{"formula": "tetragonal Zn3CdTe4", "sg": "P-4m2", "xc": "r2SCAN", "volume of the unit cell [Å³]": 241.1, "number of formula units Z": 1}
{"formula": "CdI2-type hafnium(IV) sulfide", "xc": "MACE-MPA-0+D3(BJ) (machine-learned potential)", "volume of the unit cell (3 atoms) [Å³]": 64.77, "volume per atom [Å³]": 21.59}
{"formula": "cubic ReSTe", "sg": "F-43m", "xc": "PET-OMAD-S (machine-learned potential)", "volume of the unit cell (Z = 16) [Å³]": 1012, "volume per atom [Å³]": 21.09}
{"formula": "tetragonal Hg2Li5As3Se12", "sg": "P-4", "xc": "r2SCAN", "volume of the unit cell (Z = 1) [Å³]": 563.0}
{"formula": "monoclinic Zn3SeTeS", "sg": "Cc", "xc": "SevenNet-0+D3(BJ) (machine-learned potential)", "volume of the unit cell [Å³]": 559.4, "number of formula units Z": 4}
{"formula": "CdInGaTe4", "sg": "I-4", "xc": "r2SCAN+rVV10", "volume of the unit cell [Å³]": 475.9, "number of atoms in the cell": 14}
{"formula": "tetragonal InPt2Er2", "sg": "P4/mbm", "xc": "SevenNet-0 (machine-learned potential)", "volume of the unit cell [Å³]": 219.2, "number of formula units Z": 2}
{"formula": "hexagonal Mo3NaSe3", "sg": "P63/m", "xc": "PBE", "volume of the unit cell [Å³]": 304.0, "number of atoms in the cell": 14, "volume per atom [Å³]": 21.71}